DFT results

BiSbTe3 (R3m), Te-on-Bi antisite defect, in the growth that favours it most by r2SCAN+rVV10 with HSE06 band edges -> E_form (EF at midgap) 0.57 eV
Ti5CoSi2 (P-4m2) by PET-OMat-S (machine-learned potential) -> volume 14.6 Å³/atom
ZrTi2Ni9 (R-3m) by r2SCAN + SOC (remark: The undoped crystal's own electrons and holes change the coefficient by 10 μV/K or more up to 10²¹ per cm³ at 300 K, up to 10²¹ at 600 K and up to 10²¹ at 900 K, and the second set's often at heavier doping and lower temperature too. Those values, of which some even have their sign reversed, hang on the overlap, and on giving electrons and holes the same relaxation time. HSE06 gives these bands no gap) -> intrinsic σ/τ at room temperature 80 ×10¹⁸ per Ω m s, intrinsic σ/τ at 600 K 82 ×10¹⁸ per Ω m s, intrinsic σ/τ at 900 K 87 ×10¹⁸ per Ω m s
Ag3SbSe2S2 (C2) by r2SCAN + SOC (remark: The undoped crystal's own electrons and holes change the coefficient by 10 μV/K or more up to 10¹⁸ per cm³ at 600 K and up to 10¹⁹ at 900 K, and the second set's often at heavier doping and lower temperature too. Those values, of which some even have their sign reversed, hang on the gap, and on giving electrons and holes the same relaxation time. r2SCAN usually makes a gap too narrow. HSE06 gives these bands a gap of 1.07 eV) -> thermoelectric power of the undoped crystal at room temperature with density-of-states scattering -864 μV K⁻¹, thermoelectric power of the undoped crystal at 600 K with density-of-states scattering -467 μV K⁻¹, thermoelectric power of the undoped crystal at 900 K with density-of-states scattering -311 μV K⁻¹
HfMnAs (P21/m) by DFT-r2SCAN -> density of states at the Fermi level 0.46 per eV per atom
SrHfP2 (R-3m) by DFT-HSE06 -> N(E) within ~0.2 eV of EF 0.069 states/eV per atom
InGaP2(100) (P-4m2) [zincblende (110)]/SrTiO3(110) (Pm-3m) interface by r2SCAN+rVV10 with HSE06 band edges -> valence-band offset (InGaP2 minus SrTiO3) 2.94 eV, conduction-band offset (InGaP2 minus SrTiO3) 1.39 eV
CaYCu (I4mm) by DFT-r2SCAN -> density of states at the Fermi level 0.73 per eV per atom
NiAs-type nickel(II) telluride(0001) (P63/mmc), terminated by a half layer of Te, with Ni beneath by DFT-r2SCAN -> surface energy per unit area 0.50 J/m2
LaFe2Si (R-3m) by r2SCAN + SOC -> MAE density 1.66 MJ/m³, magnetocrystalline anisotropy (MCA) 0.39 meV per magnetic atom
a-(Ta2O5)0.471(La2O3)0.21(HfO2)0.319 by r2SCAN+rVV10 (remark: a learned potential made the glass) -> density 7.673 g/cm³, elastic modulus (E) 91.513 GPa, average cation CN 6.219, bond length (mean) 2.155 Å, formation energy -3.362 eV per atom
CdI2-type silicon disulfide (P-3m1), at 1.5 GPa by r2SCAN+D3(BJ) -> lowest q = 0 optical phonon frequency ν_opt (minus sign if imaginary) 247.8 cm^-1, isotropic average of the lattice thermal conductivity tensor at room temperature 29.03 W m⁻¹ K⁻¹, κ_lat ⊥ c at room temperature 40.77 W m⁻¹ K⁻¹, lattice thermal conductivity κL along c at room temperature 5.556 W m⁻¹ K⁻¹, average κL at room temperature (isotopically pure) 29.54 W m⁻¹ K⁻¹
Bi4Ge3O12(100) (I-43d)/BiVO4(010) (C2/c) interface by r2SCAN+rVV10 with HSE06 band edges -> valence-band offset (Bi4Ge3O12 minus BiVO4) -0.384 eV, conduction-band offset (Bi4Ge3O12 minus BiVO4) 1.06 eV
Si2SeS3 (Cm), F on the Se site, in the growth that favours it most by r2SCAN+rVV10 with HSE06 band edges -> E_form (EF at midgap) 1.77 eV
Bi2Al4O9 (Pbam) by G0W0@r2SCAN (with r2SCAN's spin-orbit coupling added) -> calculated min. direct gap (G0W0, incl. SOC) 4.69 eV, calculated difference between the direct and fundamental band gaps (G0W0+SOC) 0.00 eV
CsNbB2O6 (Pmn21), on the r2SCAN structure by r2SCANh -> calculated minimum direct band gap 4.86 eV
Mg3HgSe4 (Pmn21), p-type carriers by r2SCAN + SOC -> thermopower at 600 K for a doping level of 1e+18 cm⁻³ 671 μV K⁻¹, thermopower at 600 K for a doping level of 1e+19 cm⁻³ 473 μV K⁻¹, thermopower at 600 K for a doping level of 1e+20 cm⁻³ 279 μV K⁻¹, thermopower at 600 K for a doping level of 1e+21 cm⁻³ 110 μV K⁻¹
KSb2(PO4)(SO4)2 (P-1), n-type conduction by r2SCAN + SOC -> peak relaxation-time-normalized power factor at room temperature 7.3 ×10¹⁰ W/(m K² s), peak relaxation-time-normalized power factor at 600 K 14 ×10¹⁰ W/(m K² s), peak relaxation-time-normalized power factor at 900 K 17 ×10¹⁰ W/(m K² s)
NbI2Cl2(011) (Immm) by r2SCAN+rVV10 -> VBM depth below vacuum 6.34 eV
cadmium diphosphide (P21/c) by r2SCAN shifted to the HSE06 gap -> calculated onset energy in excess of the band gap Eg 0.08 eV, E_onset (direct absorption, α = 10/μm) 2.91 eV, direct optical absorption coefficient α at λ = 589 nm 3.7 per μm, ideal solar conversion efficiency of a 0.5 micron thick PV cell without phonon-assisted absorption 29.6 %
alpha-ferric oxide(01-12) (R-3c), O-terminated, with Fe beneath by r2SCAN+U -> surface energy per unit area 1.32 J/m2 [experimental value: Fe2O3 (haematite, R-3c): mean surface energy = 1.357 J/m² (surface free energy in vacuo)]
CsCl2 (I4/mmm), -0.5% uniaxial strain along [100] by DFT-r2SCAN -> εs 9.2
Zr3TeI7 (P3m1) by r2SCAN+rVV10 -> magnetic moment at the Zr site 0.60 μ_B
Zn2Ge2As3P (C2) by DFT-r2SCAN -> As rms displacement from equilibrium along a, ⟨u_a²⟩^(1/2), at 298 K 0.088 Å, rms vibrational amplitude of As in the b direction at 298 K 0.088 Å, root-mean-square displacement of arsenic along the c axis at 298 K 0.087 Å, P rms displacement from equilibrium along a, ⟨u_a²⟩^(1/2), at 298 K 0.085 Å, rms vibrational amplitude of P in the b direction at 298 K 0.088 Å, root-mean-square displacement of phosphorus along the c axis at 298 K 0.087 Å